At the r²SCAN+rVV10 level, PaTiSe4 (space group P2/m) shows a net magnetization of 0.2 μB/atom.
At the r²SCAN+rVV10 level, GaRh3Se5 (space group Pmn21) shows a net magnetization of 0.0 μB/atom.
At the HSE level, SrMgSbH (space group P3m1) shows a net magnetization of 0.0 μB/atom.
According to r²SCAN+U, spinel MnFe2O4 (space group Fd-3m) has a net magnetization of 0.7 μB/atom. As measured, MnFe2O4 (Fd-3m) has a saturation moment per atom of 0.714 μB (spinel, 0 K).
At the r²SCAN level, MgHfH4 (space group R-3m) shows a net magnetization of 0.0 μB/atom.
According to r²SCAN, Na2CuAu3 (space group R-3m) has a net magnetization of 0.0 μB/atom.
At the r²SCANh level, Lu2Hf5O13 (space group P1) shows a net magnetization of 0.0 μB/atom.
At the r²SCAN+rVV10 level, Na4SnS4 (space group P-421c) shows a net magnetization of 0.0 μB/atom.
At the r²SCAN+rVV10 level, BaHg2O2 (space group Cmcm) shows a net magnetization of 0.0 μB/atom.
According to LDA, Os2IrB2 (space group I4/mmm) has a net magnetization of 0.0 μB/atom.
At the r²SCAN+rVV10 level, BaPb2S3 (space group Cmcm) shows a net magnetization of 0.0 μB/atom.
According to optB86b-vdW, BaBi4Te4Se3 (space group P-3m1) has a net magnetization of 0.0 μB/atom.
At the r²SCAN level, Li3Tl2Pb (space group P-3m1) shows a net magnetization of 0.0 μB/atom.
According to r²SCAN+rVV10, Ba2RuCl6 (space group Fm-3m) has a net magnetization of 0.0 μB/atom.
According to r²SCAN+rVV10, RbInSn2F6 (space group Fm-3m) has a net magnetization of 0.0 μB/atom.
According to r²SCAN, Zr5Al3 (space group P63/mcm) has a net magnetization of 0.0 μB/atom.
At the r²SCAN level, K9Rh2O9 (space group P1) shows a net magnetization of 0.3 μB/atom.
At the r²SCAN level, K2TiIrO6 (space group Fm-3m) shows a net magnetization of 0.0 μB/atom.
At the HSE06+D3 level, Rb6OSe2 (space group P-3m1) shows a net magnetization of 0.0 μB/atom.
At the r²SCAN level, Mg2PBr (space group R-3m) shows a net magnetization of 0.0 μB/atom.
According to GGA-PBEsol, LiCa2Al (space group P4/mmm) has a net magnetization of 0.0 μB/atom.
At the HSE level, NaBaPO4 (space group P3m1) shows a net magnetization of 0.0 μB/atom.
At the r²SCAN level, YSn3As4 (space group I4/mmm) shows a net magnetization of 0.0 μB/atom.
At the r²SCAN level, SrCuF5 (space group C2/c) shows a net magnetization of 0.0 μB/atom.
At the r²SCAN+U level, CrVMoO6 (space group Cmmm) shows a net magnetization of 0.6 μB/atom.
According to rev-vdW-DF2, Hg3SnF6 (space group R-3) has a net magnetization of 0.0 μB/atom.
According to r²SCAN, MgCrF3 (space group Pm-3m) has a net magnetization of 1.0 μB/atom.
At the r²SCAN+rVV10 level, ThZrI4 (space group P21/m) shows a net magnetization of 0.0 μB/atom.
According to r²SCAN+rVV10, Y2Tl3O2 (space group P4/mmm) has a net magnetization of 0.0 μB/atom.
At the r²SCAN level, defect chalcopyrite HgGa2Se4 shows a net magnetization of 0.0 μB/atom.
According to GGA-PBE, GdAuSi (space group P63/mmc) has a net magnetization of 2.4 μB/atom.
At the r²SCAN+rVV10 level, LiTlMgTe2 (space group I-4m2) shows a net magnetization of 0.0 μB/atom.